Within r2SCAN+rVV10 shifted to the HSE06 gap, Tl3Sc2UTe6 (space group C2/m) is found to have a refractive index at 589 nm (at 8° from a) of 3.64, a refractive index at 589 nm (at 5° from b) of 3.65 and a refractive index at 589 nm (nearly perpendicular to the ab plane) of 4.00.
Within r2SCAN, Zr3Fe2Ir (space group P4/mmm) is found to have a states at the Fermi level per eV per atom of its element (Zr 4d) of 0.39, a states at the Fermi level per eV per atom of its element (Fe 3d) of 0.72 and a states at the Fermi level per eV per atom of its element (Ir 5d) of 0.45.
A substitutional P impurity at the Te site (PTe) in Zn3BeTe4 (space group Pmn21) was studied in a hydrogen-like model (on r2SCAN+rVV10's band mass) (remark: a hydrogen-like estimate), where its defect's acceptor level, above the valence-band top equals 0.08 eV and its defect's deepest level, from the nearer band edge equals 0.08 eV.
Within r2SCAN+rVV10, RbYCuSe3 (space group P21/m) is found to have a mean Bader basin volume (Rb) of 27.5 Å³, a mean Bader basin volume (Y) of 14.9 Å³, a mean Bader basin volume (Cu) of 13.8 Å³ and a mean Bader basin volume (Se) of 35.9 Å³.
TlAlSe2 (space group I4/mcm) was studied in r2SCAN + SOC (remark: The undoped crystal's own electrons and holes change the coefficient by 10 μV/K or more up to 10¹⁸ per cm³ at 600 K and up to 10¹⁹ at 900 K, and the second set's often at heavier doping and lower temperature too. Those values hang on the gap, and on giving electrons and holes the same relaxation time. r2SCAN usually makes a gap too narrow. HSE06 gives these bands a gap of 0.79 eV), where its undoped Seebeck coefficient with scattering by density of states (600 K) equals -499 μV/K and its undoped Seebeck coefficient with scattering by density of states (900 K) equals -347 μV/K.
Within r2SCAN, Ni3Pt2 (space group P21/m) is found to have a states at Fermi level with spin-orbit coupling of 0.81 per eV per atom and a cohesive energy with spin-orbit coupling of 4.81 eV/atom.
K3AmF8 (space group I4/mmm) was studied in r2SCAN, where its energy above hull equals 0.0 meV/atom, its cohesive energy equals 4.13 eV/atom, its density equals 4.20 g/cm³ and its formation energy with spin-orbit coupling equals -3.192 eV/atom.
RhIrPt14 (space group Amm2) was studied in r2SCAN, where its resistivity times mean free path along worst axis equals 11.1 ×10⁻¹⁶ Ω m² and its spin polarisation of current equals -7 %.
Within r2SCAN, Ru9Zn7Sb8 (space group Fm-3m) is found to have a net magnetic moment of 0.0 μB per atom.
NaSr2CdSnBi (space group P3m1) was studied in r2SCAN+rVV10, where its bulk modulus equals 34 GPa.
Within r2SCAN+rVV10 with HSE06 band edges, RuSb2(101) (Pnnm) with a Pd2B(010) (Pnnm) overlayer (remark: this method failed a lab check: a barrier's change between two metals on one substrate) is found to have an electron barrier of 0.27 eV and a hole barrier of 0.25 eV.
Within r2SCAN, Y2O2Se (space group P63/mmc) is found to have a field gradient Vzz (Se) of 6.29 ×10²¹ V/m² and a field gradient's asymmetry (Se) of 0.00.
Within r2SCAN+rVV10 with HSE06 band edges, a substitutional La impurity at the Ca site (LaCa) in SrCa2Te3 (space group Immm) (growth conditions most conducive to defect formation) (remark: further charges may be stable) is found to have a formation energy with Fermi level in mid gap of -0.49 eV.
ZrMnAs2 (space group P4/nmm) was studied in r2SCAN, where its elastic constant (C11) equals 178 GPa, its elastic constant (C12) equals 90.8 GPa, its elastic constant (C13) equals 68.9 GPa, its elastic constant (C33) equals 175 GPa, its elastic constant (C44) equals 67.0 GPa and its elastic constant (C66) equals 76.4 GPa.
AgCu3F6 (space group C2/m) was studied in r2SCAN, where its percent change of axes for 1 percent of volume (a) equals 0.00, its percent change of axes for 1 percent of volume (b) equals 0.01 and its percent change of axes for 1 percent of volume (c) equals 0.94.
Within PBEsol, Ruddlesden–Popper Sr3V2O7 (+3.6% uniaxial deformation along [100], cell otherwise fixed) (remark: doubtful) is found to have an energy relative to the unstrained cell of 12.92 meV/atom and a uniaxial stress, positive in tension of 8.939 GPa.